crystal; symmetry; system; method; remark; result
ZrW₂CrC₄; R3m; -; PBEsol+DMFT; -; "largest long-lived d-shell local moment in the paramagnetic state 1.404 μB; highest instantaneous on-site magnetic moment of the d electrons 2.302 μB; effective mass enhancement 2.402"
Ti₂GaN; P6₃/mmc; -; PBEsol+DMFT; -; "largest long-lived d-shell local moment in the paramagnetic state 0.105 μB; highest instantaneous on-site magnetic moment of the d electrons 1.548 μB; effective mass enhancement 1.174"
MnZn₃Te₂Se₂; Cmm2; on the lattice of MnNi3Te2Se2; PBEsol+DMFT; -; "largest long-lived d-shell local moment in the paramagnetic state 4.602 μB; highest instantaneous on-site magnetic moment of the d electrons 4.647 μB"
RhGaS; Pmn2₁; -; PBEsol+DMFT; -; "largest long-lived d-shell local moment in the paramagnetic state 0.000 μB; highest instantaneous on-site magnetic moment of the d electrons 1.217 μB"
Pb₂FeTaO₆; Pmm2; -; PBEsol+DMFT; not the ground state; "largest long-lived d-shell local moment in the paramagnetic state 4.674 μB; highest instantaneous on-site magnetic moment of the d electrons 4.704 μB"
Fe₂Pd₈Sb; C2/m; (1 0 0) slab, 6.7 Å film; PBEsol+DMFT; -; "largest long-lived d-shell local moment in the paramagnetic state 3.108 μB; highest instantaneous on-site magnetic moment of the d electrons 3.183 μB"
TiMo₃S₇Te; P3m1; scandium-for-molybdenum substitution (site 3 of 3), 1 in 9; PBEsol+DMFT; -; "largest long-lived d-shell local moment in the paramagnetic state 0.318 μB; highest instantaneous on-site magnetic moment of the d electrons 1.763 μB"
Y3CoTe; P21/m; +3% shear strain between [010] and [100]; PBEsol+DMFT; -; "largest long-lived d-shell local moment in the paramagnetic state 0.150 μB; highest instantaneous on-site magnetic moment of the d electrons 1.452 μB; effective mass enhancement 1.105"
FeIr4; C2/m; -2% biaxial strain in the (001) plane; PBEsol+DMFT; -; "largest long-lived d-shell local moment in the paramagnetic state 1.083 μB; highest instantaneous on-site magnetic moment of the d electrons 2.098 μB; effective mass enhancement 1.595"
RuPtO₄; Cmmm; at 2 GPa; PBEsol+DMFT; -; "largest long-lived d-shell local moment in the paramagnetic state 1.264 μB; highest instantaneous on-site magnetic moment of the d electrons 1.845 μB"
Ni₅Mn₂Sb; I4/mmm; -; PBEsol+DMFT; -; "largest long-lived d-shell local moment in the paramagnetic state 3.424 μB; highest instantaneous on-site magnetic moment of the d electrons 3.610 μB"
TiIrGe; F4̄3m; -; PBEsol+DMFT; -; "largest long-lived d-shell local moment in the paramagnetic state 0.256 μB; highest instantaneous on-site magnetic moment of the d electrons 1.561 μB; effective mass enhancement 1.130"
MnCoFe₂Al₈; P4/mmm; 2 + 2 superlattice; PBEsol+DMFT; -; "largest long-lived d-shell local moment in the paramagnetic state 1.060 μB; highest instantaneous on-site magnetic moment of the d electrons 2.083 μB; effective mass enhancement 2.051"
NiSe; -; slab model of the (110) surface, about 9 Å thick, with S for the outermost Se; PBEsol+DMFT; -; "largest long-lived d-shell local moment in the paramagnetic state 0.621 μB; highest instantaneous on-site magnetic moment of the d electrons 1.095 μB; effective mass enhancement 2.290"
monoclinic NbTe₂; C2/m; -; PBEsol+DMFT; -; "largest long-lived d-shell local moment in the paramagnetic state 0.147 μB; highest instantaneous on-site magnetic moment of the d electrons 1.747 μB; effective mass enhancement 1.098"
Ta3Ir4Co; P4/mmm; -; PBEsol+DMFT; -; "largest long-lived d-shell local moment in the paramagnetic state 1.255 μB; highest instantaneous on-site magnetic moment of the d electrons 1.813 μB; effective mass enhancement 1.753"
Ti₃TaRu₃Co; P4mm; -; PBEsol+DMFT; -; "largest long-lived d-shell local moment in the paramagnetic state 0.717 μB; highest instantaneous on-site magnetic moment of the d electrons 1.588 μB; effective mass enhancement 1.665"
Zr₂RuZn; P4/mmm; -; PBEsol+DMFT; -; "largest long-lived d-shell local moment in the paramagnetic state 0.084 μB; highest instantaneous on-site magnetic moment of the d electrons 1.483 μB; effective mass enhancement 1.057"
LT-TiPtGe; -; -1% uniaxial strain along [001]; PBEsol+DMFT; -; "largest long-lived d-shell local moment in the paramagnetic state 0.055 μB; highest instantaneous on-site magnetic moment of the d electrons 1.574 μB"
LaCoAs₂; P4/nmm; -; PBEsol+DMFT; -; "largest long-lived d-shell local moment in the paramagnetic state 0.393 μB; highest instantaneous on-site magnetic moment of the d electrons 1.466 μB; effective mass enhancement 1.506"
In₅MnPt₆; Immm; -; PBEsol+DMFT; -; "largest long-lived d-shell local moment in the paramagnetic state 4.016 μB; highest instantaneous on-site magnetic moment of the d electrons 4.104 μB"
CrRh₄NiAl₂; P4/mmm; -; PBEsol+DMFT; -; "largest long-lived d-shell local moment in the paramagnetic state 2.873 μB; highest instantaneous on-site magnetic moment of the d electrons 3.229 μB"
Ba₃Ta₂CrO₉; P3̄m1; -; PBEsol+DMFT; -; "largest long-lived d-shell local moment in the paramagnetic state 2.780 μB; highest instantaneous on-site magnetic moment of the d electrons 2.939 μB"
MnPtSe₄; C2/m; -; PBEsol+DMFT; not the ground state; "largest long-lived d-shell local moment in the paramagnetic state 3.494 μB; highest instantaneous on-site magnetic moment of the d electrons 3.693 μB"